DFT results

AlGa$_3$P$_2$Sb$_2$ [C2] | r2SCAN | E$_{form}$: -0.37 eV/atom
CuAgCoBr$_4$ [I$\bar{4}$], ε_[110] = -1.5%, uniaxial | HSE06 | calculated energy gap: 3.06 eV
Ca$_2$Pt$_3$Sn$_5$ [Pnma] | r2SCAN (remark: metallic, and in good metals electrons carry most of the heat) | ratio of bulk modulus to shear modulus: 2.23 | longitudinal sound velocity v$_L$: 3.93 km s⁻¹ | sound velocity v$_T$ (shear mode): 2.08 km s⁻¹ | Debye velocity: 2.32 km s⁻¹ | Debye temperature θ$_D$: 247 K | minimum lattice thermal conductivity κ$_{min}$: 0.57 W/(m·K)
monoclinic HfTiSnS₆ [No. 8] | r2SCAN+D3(BJ) | D$_{calc}$: 4.586 g/cm^3 | average distance from each atom to its closest neighbor: 2.469 Å | cell parameter a: 13.31 Å | lattice parameter b: 3.563 Å | c-axis lattice parameter: 8.490 Å | angle between the a and c axes of the conventional cell: 104.9 °
NbRuPd$_2$ [P4/mmm] | r2SCAN | plasma energy: 4.61 eV | rms electron group velocity at E$_F$: 3.74 ×10⁵ m/s | product of resistivity and mean free path: 10.2 ×10⁻¹⁶ Ω m² | min. plasma freq.: 3.98 eV | highest plasma frequency ω$_p$ in any direction: 5.66 eV | product of bulk resistivity and mean free path (ρ$_{0λ}$) along the optimal axis: 6.28 ×10⁻¹⁶ Ω m²
CoIrGe [Pnma] | r2SCAN | μ_Co: 1.60 μ_B | μ_Ir: 0.08 μ_B
BiCo$_2$GaS$_6$ [P2$_1$/m] | r2SCAN | ratio of bulk modulus to shear modulus: 1.62 | longitudinal sound velocity v$_L$: 4.64 km s⁻¹ | sound velocity v$_T$ (shear mode): 2.70 km s⁻¹ | Debye velocity: 2.99 km s⁻¹ | Debye temperature θ$_D$: 336 K | minimum lattice thermal conductivity κ$_{min}$: 0.79 W/(m·K)
Cd$_2$Hg$_2$ZnTe$_5$ [I$\bar{4}$m2] | SevenNet-l3i5 (machine-learned potential) | elastic stiffness coefficient c$_{44}$: 19.10 GPa | ν (Hill average): 0.334 | longitudinal acoustic velocity (polycrystalline average): 2.909 km s⁻¹ | isotropic aggregate V$_S$: 1.454 km s⁻¹ | Debye temperature Θ$_D$ from the average sound velocity: 148.2 K
AsTeSe2 [P1] | r2SCAN+rVV10 and r2SCAN (remark: signs depend on the cell's orientation) | e21 coefficient: 0.02 C m⁻² | e22 coefficient: -0.03 C m⁻² | e23 coefficient: -0.03 C m⁻² | e24 coefficient: 0.02 C m⁻² | e25 coefficient: -0.07 C m⁻² | e26 coefficient: -0.05 C m⁻²
Ca5B3N6 [Im-3m] | r2SCAN (remark: metallic, and in good metals electrons carry most of the heat) | ratio of bulk modulus to shear modulus: 2.13 | longitudinal sound velocity v$_L$: 7.64 km s⁻¹ | sound velocity v$_T$ (shear mode): 4.10 km s⁻¹ | Debye velocity: 4.58 km s⁻¹ | Debye temperature θ$_D$: 564 K | minimum lattice thermal conductivity κ$_{min}$: 1.5 W/(m·K)
CaPuO$_2$Br [P2$_1$/m] | r2SCAN | E$_{hull}$: 27 meV per atom | cohesion energy: 5.50 eV/atom | D$_{calc}$: 6.16 g/cm^3 | formation enthalpy with spin-orbit coupling: -3.009 eV/atom
La5LuSi12N22 [P4nc] | an estimate of Ce³⁺'s light (r2SCAN+U ΔSCF and a learned potential's force constants) | Ce(III) luminescence Stokes shift (est.): 0.36 eV | estimated bandwidth of each component of the Ce³⁺ emission doublet at room temperature: 256 meV
hexagonal Co(0001) on a Ca$_5$P$_3$O$_{12}$F(0001) substrate | r2SCAN+rVV10 | shortest distance across the interface: 2.06 Å | interface dipole Δ: 1.67 eV
CaSeO$_3$ [Pnma], calculated at 300 K | r2SCAN | cutoff frequency for 50% of the phonon heat transport in 100 nm grains: 81 cm-1 | cutoff frequency for 90% of the phonon heat transport in 100 nm grains: 200 cm-1
MoCrP$_2$ [P6$_3$/mmc] | r2SCAN | relative change in magnetic moment per unit volumetric strain, (dM/M)/(dV/V): 1.95 | K: 133 GPa
Y2CuSn6 [Cmmm], 119Sn Mössbauer spectrum | r2SCAN | average isomer shift relative to CaSnO$_3$ or SnO$_2$: 2.17 mm/s